DFT results

ZrSiC2 (P63mc, #186) was studied in DFT-r2SCAN, where its unit cell volume (Z = 2) equals 106.9 Å³ and its volume per atom equals 13.37 Å³.
NaBaCdSb (P-43m) was studied in DFT-PBEsol, where its cell volume equals 505.2 Å³ and its number of formula units Z equals 4.
C12H33F12N6NaO12Si2 (P-1, #2) was studied in r²SCAN+rVV10, where its cell volume (78 atoms) equals 641.2 Å³.
Within mBEEF, AgCu2Ga (P-6m2, #187) is found to have a unit cell volume (Z = 1) of 55.63 Å³.